r2SCAN meta-GGA run on monoclinic Sc₂PtSn₂ (C2/m, monoclinic) finished: elastic constant (C46) = 1.9 GPa
r2SCAN meta-GGA run on orthorhombic Y₃PdN (Cmcm, orthorhombic) finished: elastic constant (C11) = 161 GPa, elastic constant (C12) = 63.3 GPa, elastic constant (C13) = 63.6 GPa, elastic constant (C22) = 155 GPa, elastic constant (C23) = 64.8 GPa, elastic constant (C33) = 136 GPa
r2SCAN meta-GGA run on monoclinic NiPS (P2₁/c, monoclinic) finished: elastic constant (C46) = -13.0 GPa
r2SCAN meta-GGA run on Ag2In2SiS6 (Cc) finished: elastic constant (C46) = -3.5 GPa